With PET-MAD-S 1.6 (machine-learned potential), we obtain for Zn<sub>4</sub>Si in Im-3m a volume of 18 Å³/atom.
Calculations on Ca<sub>2</sub>Pd<sub>3</sub>Sb in R-3m with r²SCAN yield a mean Bader atomic volume of calcium of 14.0 Å3, a mean Bader atomic volume of palladium of 22.8 Å3 and a mean Bader atomic volume of antimony of 24.9 Å3.
With r²SCAN, we obtain for GaHfSbO<sub>6</sub> in P4<sub>2</sub>nm a maximum longitudinal piezoelectric stress coefficient of 0.31 C m⁻², a largest longitudinal piezoelectric charge coefficient of 1.3 pC/N, a maximum shear piezoelectric coefficient d of 2.9 pC/N, a magnitude of the piezoelectric charge constant under hydrostatic pressure of 0.8 pC/N, a longitudinal g<sub>max</sub> of 9.1 mV m/N and a largest electromechanical coupling k_t² of 0.2 %.
Calculations on BiScSe<sub>3</sub> in R3m with r2SCAN+rVV10 and r2SCAN yield a maximum longitudinal piezoelectric stress coefficient of 0.96 C m⁻², a largest longitudinal piezoelectric charge coefficient of 13.9 pC/N, a maximum shear piezoelectric coefficient d of 23.8 pC/N, a magnitude of the piezoelectric charge constant under hydrostatic pressure of 17.4 pC/N, a longitudinal g<sub>max</sub> of 119 mV m/N and a largest electromechanical coupling k_t² of 9.0 %.